Calculated properties

| compound | space group | method | magnetic moment [μB/formula unit] |
|---|---|---|---|
| CsSr2PuCl8 | Pmmm | r2SCAN+rVV10 | 5.00 |
| lithium zinc phosphide | #186 | r2SCAN+rVV10 | 0.00 |